Computed values

Crystal	Symmetry	Functional	Result
Ba3CdTa2O9 (barium cadmium tantalate)	P-3m1	PET-MAD-S 1.6+D3(BJ) (machine-learned potential)	unit cell volume 216.2 Å³; number of formula units Z 1; volume per atom 14.41 Å³
MoLi6O6	R-3	PET-MAD-S 1.6 (machine-learned potential)	unit cell volume (hexagonal axes, 39 atoms) 362.6 Å³
Ti6O2N	P4_2/mnm	HSE12s	unit cell volume 214.7 Å³; number of formula units Z 2
TaMo2S5Se	P3m1	rVV10	unit cell volume (9 atoms) 174.0 Å³